First-principles data

At the DFT-PBE level, CoCu (Pm-3m) shows a conventional cell volume (Z = 1) of 22.86 Å³.